First-principles data

Within optB88-vdW, Nb3Pd2 (space group I4/mmm) is found to have a calculated band-gap energy of 0.0 eV.
Within hybrid DFT (HSE06), BaCu(SeO3)2 (space group C2/c) is found to have a calculated band-gap energy of 4.1 eV.
RbK4AuAs2 (space group R-3m) was studied in r²SCAN0, where its calculated band-gap energy equals 2.2 eV.
Within DFT (r2SCAN), In5Ga3P4As4 (space group Cm) (+1% biaxial strain parallel to (010)) is found to have a calculated band-gap energy of 0.5 eV.